First-principles data

formula  space group  functional  refractive index in HSE06  birefringence in HSE06
Sr4Ti5Si4O22  C2/m  HSE06, on the structure from r2SCAN, of the electrons alone, at long wavelengths  1.927  0.154